Calculated properties

1. BrClI2Li4 in Pmn2_1, No. 31: hybrid DFT (HSE06) theoretical band gap 5.43 eV
2. AlB7N4P4 in Cm, No. 8: HSE06+D3(BJ) theoretical band gap 0.00 eV